DFT results

At the DFT (r2SCAN) level, Al5Rh6Zn (space group Cmmm) shows a states at the Fermi level of 0.14 per eV per atom.